When Na2Ca2ReO6 [C2/m] is calculated with DFT (r2SCAN), the closest Re–O contact distance is 1.93 Å, the closest Ca–O contact distance is 2.29 Å and the closest Na–O contact distance is 2.35 Å.
We ran r2SCAN+rVV10 on Sc2BeC2 [I4/mmm] and found that its magnetic moment is 0.0 μ_B/atom.
We ran r2SCAN+rVV10 on Sr2Pt3AgBi4 [P-4m2] and found that its unscreened free-electron (Drude) plasma energy is 3.74 eV, its lowest principal unscreened plasma frequency is 2.89 eV, its lowest plasmon energy is 11.86 eV, its −ε_1/ε_2 at 633 nm is 0.20, its solar-weighted absorptance of an optically thick sample is 45 % and its luminous transmittance T_lum for a 10 nm thin film is 39 %.
We ran DFT (r2SCAN) on Ca3Al2Ge3O12 [Ia-3d] and found that its energy separation ΔE to the next valence band is 0.00 eV.